Simulation summary

monoclinic Mg6SnZnSe8 in C2/m by LDA -> conventional cell volume (Z = 2) 661.4 Å³
tetragonal Sr2Pt4SnGeSi2 in P-4m2 by PET-MAD-S 1.6 (machine-learned potential) -> conventional cell volume 197.9 Å³, number of formula units Z 1
Nb3Ge5As in C2 by PET-OMat-S (machine-learned potential) -> conventional cell volume (Z = 2) 298.2 Å³, volume per atom 16.57 Å³
orthorhombic HgZn5Te6 in C222 by PBEsol -> conventional cell volume (Z = 2) 693.5 Å³